compound; space group; method; result
AsCl5; P63/mmc; MACE-MPA-0+D3(BJ) (machine-learned potential); "unit cell volume 329.5 Å³; number of atoms in the cell 12; volume per atom 27.46 Å³"
Be5Zr; P6/mmm; PW91; "unit cell volume 62.50 Å³; number of formula units Z 1; volume per atom 10.42 Å³"
1T-NbTe2; P-3m1; r2SCAN+D3(BJ); unit cell volume (Z = 1) 80.72 Å³
LiPdCuAs; F-43m, no. 216; DFT-r2SCAN; unit cell volume (Z = 4) 217.3 Å³